Simulation summary

* rhombohedral InSiS3 (R-3, No. 148): the Bethe-Salpeter equation for an X-ray absorption spectrum (on r2SCAN's bands) BSE absorption cross-section at the first S K-edge peak 0.26 Mb
* triclinic Rb2AgPS4 (P-1, No. 2), element: S: the Bethe-Salpeter equation for an X-ray absorption spectrum (on r2SCAN's bands) (remark: at one of S's 4 sites) BSE absorption cross-section at the first S K-edge peak 0.26 Mb